First-principles data

At the r2SCAN level, tetragonal CsNaOsO4 (I-4) shows a quadrupole coupling size (Na) of 0.124 MHz, a highest NQR line (Na) of 0.062 MHz, a field gradient Vzz (O) of 8.07 ×10²¹ V/m², a field gradient's asymmetry (O) of 0.55, a quadrupole coupling size (O) of 5.00 MHz and a highest NQR line (O) of 1.42 MHz.
At the r2SCAN level, SrZn2Al3 (P6/mmm) shows a quadrupole coupling size (Zn) of 12.9 MHz, a highest NQR line (Zn) of 3.87 MHz, a field gradient Vzz (Al) of 0.49 ×10²¹ V/m², a field gradient's asymmetry (Al) of 0.36, a quadrupole coupling size (Al) of 1.75 MHz and a highest NQR line (Al) of 0.511 MHz.
At the r2SCAN level, RbSrRhF6 (Imma) shows a quadrupole coupling size (Sr) of 59.2 MHz, a highest NQR line (Sr) of 9.39 MHz, a field gradient Vzz (Rh) of 12.0 ×10²¹ V/m² and a field gradient's asymmetry (Rh) of 0.10.
At the r2SCAN level, MnCu4Al (Cmmm) shows a quadrupole coupling size (Al) of 0.820 MHz and a highest NQR line (Al) of 0.221 MHz.
At the r2SCAN level, orthorhombic Zr2AlAs (Amm2) shows a quadrupole coupling size (As) of 31.4 MHz and a highest NQR line (As) of 15.7 MHz.
According to r2SCAN+rVV10, KCrAs2OSe6 (C2) has a quadrupole coupling size (Cr) of 3.16 MHz, a highest NQR line (Cr) of 1.67 MHz, a field gradient Vzz (As) of 13.2 ×10²¹ V/m², a field gradient's asymmetry (As) of 0.02, a quadrupole coupling size (As) of 99.1 MHz and a highest NQR line (As) of 49.5 MHz.
At the r2SCAN level, tetragonal Ca2LaSnO (P4/mmm) shows a quadrupole coupling size (La) of 46.3 MHz, a highest NQR line (La) of 9.92 MHz, a field gradient Vzz (Sn) of 6.68 ×10²¹ V/m², a field gradient's asymmetry (Sn) of 0.00, a field gradient Vzz (O) of -1.97 ×10²¹ V/m² and a field gradient's asymmetry (O) of 0.00.
According to r2SCAN, rhombohedral ZnAl (R-3m) has a quadrupole coupling size (Al) of 0.883 MHz and a highest NQR line (Al) of 0.265 MHz.
According to r2SCAN, Mg6In2Al (C2/c) has a quadrupole coupling size (Al) of 2.38 MHz and a highest NQR line (Al) of 0.693 MHz.
According to r2SCAN, orthorhombic Sr2CaRh2 (Immm) has a quadrupole coupling size (Ca) of 4.84 MHz, a highest NQR line (Ca) of 0.999 MHz, a field gradient Vzz (Rh) of 2.28 ×10²¹ V/m² and a field gradient's asymmetry (Rh) of 0.67.
According to r2SCAN+U, cubic Cu3Ni4ZrO12 (Im-3) has a quadrupole coupling size (Ni) of 4.27 MHz, a highest NQR line (Ni) of 2.13 MHz, a field gradient Vzz (Zr) of 0.00 ×10²¹ V/m², a field gradient Vzz (O) of -9.80 ×10²¹ V/m², a field gradient's asymmetry (O) of 0.15 and a quadrupole coupling size (O) of 6.07 MHz.
At the r2SCAN level, tetragonal HfRu2RhB (P4/mmm) shows a quadrupole coupling size (B) of 0.128 MHz and a highest NQR line (B) of 0.064 MHz.